Simulation summary

Q: What does r2SCAN+U+rVV10 give for a Ti2VO5(0 0 1) slab in #15?
A: The γ_surf is 1.72 J/m².

Task: estimate the DFT-r2SCAN result for Cu3MgFe2O8 in #166.
Answer: crystal density 5.35 g/cm³, decomposition energy ΔEd (compound minus competing phases) 4 meV atom⁻¹, cohesive energy 4.62 eV per atom and total density of states (TDOS) at EF 0.30 per eV per atom

Q: What does r2SCAN with independent particles and HSE06's gap give for NdTiSbO6 in #2 (gap: HSE06, wavelength: 589, thickness: 500)?
A: The polarization-dependent absorption edge shift is 0.23 eV, the absorption coefficient at 589 nm is 0.00 per μm, the photovoltaic efficiency limit for an absorber thickness of 500 nm is 0.0 %, the independent-particle electronic dielectric constant is 4.01 and the Abbe no. is 30.9.

Q: What does DFT-r2SCAN give for Sc2CoPd in #123?
A: The average QTAIM charge of Sc is 1.51 e, the average QTAIM charge of Co is -1.47 e and the average QTAIM charge of Pd is -1.54 e.

Task: estimate the DFT-HSE06 result for Na2Ba5Sr10Si32 in #1.
Answer: calculated smallest direct gap 1.30 eV and bandgap calculated with spin–orbit coupling (SOC) 1.19 eV

Task: estimate the r2SCAN with HSE06 band edges result for substitutional Se on the P site in cobalt diphosphide in #14 (site 4e at 0.34 0.63 0.13, in the growth that favours it most).
Answer: midgap formation energy 0.17 eV

Task: estimate the r2SCAN+rVV10 result for In4Sb3Se in #121.
Answer: unscreened Drude plasma energy 2.89 eV, smallest eigenvalue of the unscreened plasma frequency tensor 2.34 eV, ħω of the lowest plasmon 1.10 eV, width Δ(ħω) of the transparency band above the plasmon 0.00 eV, absorptance averaged over the solar spectrum in the opaque limit 65 % and visible light transmittance of a 10 nm film 41 %

Task: estimate the Meep, on r2SCAN+rVV10 with the gap of HSE06 result for Na2AsTe3 in #14.
Answer: polarization extinction ratio (PER) of the wire grid at 193 nm 19.9 dB and transmittance of the wire-grid polariser at a wavelength of 193 nm 27 %

Q: What does r2SCAN+U give for Co2F5 in #9?
A: The hole effective mass at 6° from the c axis is 14 m_0 and the hole eff. mass (b direction) is 19 m_0.

Q: What does DFT-r2SCAN give for Y5Fe2B6 in R-3m?
A: The 11 component of the elastic stiffness tensor in Voigt notation is 236 GPa, the 12 component of the elastic stiffness tensor in Voigt notation is 29.4 GPa, the 13 component of the elastic stiffness tensor in Voigt notation is 40.2 GPa, the 33 component of the elastic stiffness tensor in Voigt notation is 106 GPa, the 44 component of the elastic stiffness tensor in Voigt notation is 53.0 GPa and the 14 component of the elastic stiffness tensor in Voigt notation is 0.4 GPa.

Q: What does DFT-r2SCAN give for Y3Rh2Zn9 in #71?
A: The spectral width of the indefinite-permittivity range is 0.00 eV and the mean ε2 over 800–2500 nm (interband only, no Drude term) is 48.

Q: What does HSEsol give for BNbO4 in I-4 (on the lattice of BVO4)?
A: The calculated energy gap is 6.04 eV.

Q: What does DFT-r2SCAN give for LaNpN3 in #74?
A: The electron density-of-states effective mass is 1.0 m_0, the 300 K effective density of conduction-band states NC is 2.7e+19 cm⁻³, the splitting between the lowest CB and the next like-spin CB is 0.02 eV, the mh is 0.92 m_0, the density-of-states mass md* for holes is 0.98 m_0 and the NV (300 K) is 2.4e+19 cm⁻³.

Task: estimate the r2SCAN+rVV10 result for AgCd2AlTe4 in #121.
Answer: calculated energy gap 1.41 eV

Q: What does r2SCAN+U give for CaMn(PO4)2 in #147?
A: The energy above the convex hull is 45 meV atom⁻¹ and the crystal density is 3.53 g/cm³.

Q: What does r2SCAN+D3(BJ) give for substitutional Sb on the Te site (next to 3 Hf) in HfSnSe2Te2 in #156 (1 in 8)?
A: The electronic DOS in a window of about ±0.4 eV centered on the Fermi energy is 0.293 states/eV per atom.

Task: estimate the r2SCAN+SOC result for Ta2WCo in #225 (on the lattice of Ta2WRu).
Answer: net spin moment 0.28 μB/atom

Task: estimate the DFT-HSE06 result for CuZn2P2O8 in #2.
Answer: lattice constant a 4.880 Å, b-axis lattice constant 5.234 Å, c lattice constant 6.534 Å, crystal density 4.361 g/cm³, ⟨dNN⟩ 1.630 Å and minimum atomic pair distance r_min 1.514 Å

Task: estimate the vdW-DF-C09 result for PNO in #9 (+3% biaxial strain in the (001) plane).
Answer: mean atomic volume 12.2 Å3/atom

Task: estimate the HSE12s result for In substituting for Ni in L12 Ni3Fe in Pm-3m (16.7% In) (remark: doubtful: the run may have ended in a false, metastable or unconverged electronic or spin state).
Answer: electronic DOS in a window of about ±0.4 eV centered on the Fermi energy 0.242 states/eV per atom, spin polarisation of the electronic states near the Fermi level -19.63 %, cell spin magnetic moment 11.49 μB and maximum local spin moment 3.560 μB

Task: estimate the r2SCAN+U result for ZnMn2GeO6 in #146 (remark: without LO-TO splitting).
Answer: highest optical phonon frequency at Γ 662 1/cm

Task: estimate the DFT-r2SCAN result for Cr3Rh7 in #12.
Answer: ΔEf -0.14 eV per atom

Q: What does r2SCAN+rVV10 with HSE06 band edges give for a film of I-42d CdGeAs2(110) on P-4m2 InGaAs2(112) [zincblende (110)], fit 2 (remark: not checked against measurements)?
A: The valence band offset ΔEv (positive if lower in InGaAs2) is -0.03 eV and the conduction band offset ΔEc (positive if lower in InGaAs2) is -0.13 eV.

Task: estimate the SOGGA result for Mg2Zn4Se5Te in P3.
Answer: average high-frequency dielectric constant 6.643, directionally averaged long-wavelength refractive index 2.577 and birefringence (ne − no) -0.008

Task: estimate the DFT-r2SCAN result for CaCu2V2O8 in #14.
Answer: electron effective mass 13.00 m_0

Task: estimate the LAK result for C2H4N2O2 in #14 (at 3 GPa).
Answer: harmonic mean of the directional hole effective masses 2.351 m_0

Q: What does r2SCAN+U give for NiIn2GeO6 in #1 (remark: the magnetic order is undecided)?
A: The net spin moment is 0.10 μB/atom.

Q: What does DFT-r2SCAN give for Hf2ZrC2 in R-3m?
A: The density of states at the Fermi energy is 0.49 per eV per atom.

Q: What does DFT-r2SCAN give for Ba2NiRuTe6 in #3 (remark: the magnetic order is undecided)?
A: The largest site-resolved magnetic moment is 0.19 μB, the magnetization is 0.00 T, the magnitude of the spin polarization at the Fermi level is 1 % and the ferromagnetic stabilization energy relative to the lowest competing magnetic order is 3 meV per magnetic atom.

Task: estimate the r2SCAN+rVV10 result for CrPSe3S in C2/m (at 600 K).
Answer: cubic anharmonic force as a percentage of the harmonic force at classical thermal displacements 24, four-phonon scattering as a percentage of all scattering of heat-carrying phonons 10 and tunnelling contribution as a percentage of thermal conductivity 4

Task: estimate the DFT-HSE06 result for alpha-strontium germanate.
Answer: lattice thermal conductivity along the a axis at 300 K from the Boltzmann transport equation with HSE06 1.50 W m-1 K-1, κL along b at 300 K (BTE, HSE06) 1.42 W m-1 K-1, lattice part of the thermal conductivity parallel to c at 300 K (Boltzmann transport theory, HSE06 hybrid DFT) 1.90 W m-1 K-1, mean free path above which phonons carry half of the heat at 300 K (Boltzmann transport, HSE06) 22.9 nm, average lattice thermal conductivity without isotope scattering at 300 K from the Boltzmann transport equation using HSE06 1.66 W m-1 K-1 and Γ_4ph/Γ_total of heat-carrying modes (300 K, BTE, HSE06) 11.0 %

Q: What does DFT-HSE06 give for Ba3SiS2O3 in R3m?
A: The crystal density is 4.305 g/cm³, the ⟨dNN⟩ is 2.186 Å, the lattice constant a is 8.286 Å, the c lattice constant is 10.75 Å, the mean O NN distance is 1.641 Å and the mean S NN distance is 2.581 Å.